Computed values

Task: estimate the r2SCAN result for an ultrathin sheet of Bi₂In₃SbTe₉ (remark: doubtful).
Answer: EA 5.0 eV